ScTa2B6 (space group P6/mmm) by DFT (PBE) → density 9.26 g/cc, E_compound − E_competing phases -97 meV per atom, crystal binding energy relative to isolated atoms 7.24 eV per atom, N(E_F) 0.21 per eV per atom
tetragonal ordered AlAs₀.₅Sb₀.₅ (space group P-4m2, #115), at 4 GPa by DFT (PBEsol) → lowest optical phonon frequency at Γ (imaginary shown as negative) 61.10 cm⁻¹, mean κ_lat (T = 300 K) 30.44 W/(m K), phonon thermal conductivity perpendicular to the c-axis at room temperature 31.97 W/(m K), κ_ph ∥ c at room temperature 27.39 W/(m K), directionally averaged lattice thermal conductivity at room temperature without isotope scattering 30.88 W/(m K)
orthorhombic As₂OSi₂ (space group Cmc2₁, #36) by PBE+D3 → calculated band gap 1.10 eV
phi-AgIn₂ by DFT (PBEsol) → lowest optical phonon frequency at Γ (imaginary shown as negative) 51.71 cm⁻¹, basal-plane resistivity due to electron-phonon scattering at room temperature 9.780 μΩ cm, ρ_ph(300 K) along c 11.40 μΩ cm, total EPC strength λ 0.619, mean free path of electrons at room temperature 9.786 nm
NaBa (space group Pm-3m) by PBEsol with the coupling to phonons → Sommerfeld coefficient 8.61 mJ/(mol K²)
tetragonal MnNbO₄ (space group I4₁md, #109) by r2SCAN+U → enthalpy of formation -2.58 eV per atom
Ag4O3 (space group C2/m) by r2SCAN meta-GGA → max. atomic moment 0.23 Bohr magnetons, μ_0M_s 0.00 T, magnitude of the spin polarisation of the Fermi-level density of states 0.0 %, energy advantage of parallel spin alignment over the best alternative arrangement -8 meV per magnetic atom
orthorhombic AuLiNa (space group Imma, #74) by r2SCAN meta-GGA → enthalpy of formation -0.36 eV per atom
hexagonal N₂NbV (space group P-6m2, #187) by r2SCAN meta-GGA → volume per atom 9.6 Å^3/atom
B2 MgPd, +2% biaxial strain parallel to (001) by MS2 → DOS near E_F (about ±0.2 eV) 0.323 states/eV per atom, average in-plane stress (σ_xx + σ_yy)/2 (tensile > 0) 0.205 GPa
monoclinic Se₄TeTl₂ (space group C2/m, #12) by r2SCAN+rVV10 → volume per atom 29.1 Å^3/atom
(11-20)-oriented rhombohedral CdPbSSe surface (space group R3m, #160), slab thickness = 6.0 Å by DFT (PBE) → valence band maximum below the vacuum level 4.96 eV
NaInO2 (space group R-3m) by DFT (PBE) → volume per atom 15.8 Å^3/atom
triclinic ordered KIn₀.₅Al₀.₅F₄ (space group P1, #1) by r2SCAN, of the electrons alone, at long wavelengths → optical index n 1.396, birefringence 0.011
Fr2MgSnTe4 (space group I-42m) by the RPA on the volume (on PBEsol's orbitals) → volume in the random-phase approximation 40.09 Å^3/atom
tetragonal FLuO (space group P4/nmm, #129) by r2SCAN+rVV10 → enthalpy of formation -4.17 eV per atom